Calculations on ordered BaCd$_{0.5}$Zn$_{0.5}$OSe (P3m1) with DFT-r2SCAN yield a formation energy of -1.9 eV/atom.

Calculations on WIr$_{2}$Ga (P4/mmm) with DFT-HSE06 (remark: doubtful: it includes the strain energy of another functional's geometry) yield a formation energy of -0.5 eV/atom.

With DFT-r2SCAN, we obtain for Sc$_{5}$P$_{4}$O (I4) a formation energy of -1.9 eV/atom.

With DFT-r2SCAN, we obtain for manganotapiolite (manganese tantalate) a formation energy of -2.9 eV/atom.

Calculations on SrPdTe (P-6m2) with PET-MAD-S 1.6 (machine-learned potential) yield a formation energy of -1.3 eV/atom.

With DFT-r2SCAN, we obtain for Cd2Mn3O8 (C2/m) a formation energy of -1.8 eV/atom.

With DFT-PBEsol, we obtain for C$_{8}$H$_{9}$NTe (P-1) (remark: doubtful: it includes the strain energy of another functional's geometry) a formation energy of 0.0 eV/atom.

With PET-OMat-S (machine-learned potential), we obtain for Cr$_{4}$AgZnS$_{8}$ (F-43m) a formation energy of -0.7 eV/atom.